Simulation summary

With r2SCAN+rVV10, we obtain for C49 ZrSi₂ (010) on a trigonal SrSb₂O₆ (101̄2) substrate (remark: this method failed a lab check: work of separation) a work of separation of 2.54 J m-2.
Calculations on ZrTa₂Tc₃ in P4/mmm, #123 with r2SCAN meta-GGA yield a mean atoms-in-molecules (AIM) charge on Zr of 1.36 e, a mean atoms-in-molecules (AIM) charge on Ta of 1.04 e and a mean atoms-in-molecules (AIM) charge on Tc of -1.15 e.
Calculations on Pb₃SnTe₄ in Pm3̄m, #221 with r2SCAN + SOC (remark: The undoped crystal's own electrons and holes change the coefficient by 10 μV/K or more up to 10¹⁹ per cm³ at 300 K, up to 10²⁰ at 600 K and up to 10²⁰ at 900 K, and the second set's often at heavier doping and lower temperature too. Those values, of which some even have their sign reversed, hang on the overlap, and on giving electrons and holes the same relaxation time. r2SCAN can close a real gap. HSE06 gives these bands no gap) yield an intrinsic carrier concentration at 300 K of 5e+18 cm^-3, an intrinsic carrier concentration at 600 K of 1.2e+19 cm^-3 and an intrinsic carrier concentration at 900 K of 2.6e+19 cm^-3.
Calculations on RhPt₃Al₂ in Pmc2₁, #26 with r2SCAN meta-GGA yield a Rh-4d N(EF) per eV per Rh atom of 0.89, a Pt-5d N(EF) per eV per Pt atom of 0.33 and an Al-3p N(EF) per eV per Al atom of 0.15.